Computed values

Calculations on FePtCuNi2 [Pm, No. 6] (Pm ordered phase, 43% dissimilar pairs) with EAM (force field) yield a relative energy vs. the Pm ordering with 47% heteroatomic pairs of 2.338 meV/atom. Calculations on a Ge-on-As substitution in Ba3TaAs3O [Pnma, No. 62] with r²SCAN+rVV10, against HSE06's band edges yield an acceptor level position above E_v of 0.78 eV and a deepest defect level measured from the nearest band edge of 0.78 eV.